Calculated properties

GGA-PBEsol predicts that InSn3Bi (No. 11) has a cell volume (10 atoms) of 271.9 Å³.
r²SCAN gives CsLi2Bi (No. 59) a cell volume of 270.3 Å³, a number of formula units Z of 2 and a volume per atom of 33.78 Å³.
MACE-MPA-0 (machine-learned potential) predicts that Fe4PtNi3 (No. 65) has a cell volume of 194.0 Å³, a number of formula units Z of 2 and a volume per atom of 12.12 Å³.
WC predicts that Mg2Zn2S3Se (No. 156) has a cell volume of 173.4 Å³ and a number of formula units Z of 1.